Computed values

Task: estimate the DFT-r2SCAN result for interstitial N in Zr3TiN4 [R-3m].
Answer: N–host binding energy for a single guest atom -2.70 eV, lattice volume expansion due to a single nitrogen interstitial 12.4 Å3 and N-induced change in net cell magnetic moment (one atom added) 0.00 μB